First-principles data

When Cd2Ge2As3P (C2) is calculated with RPBE, the adsorption energy of C by RPBE is 3.46 eV.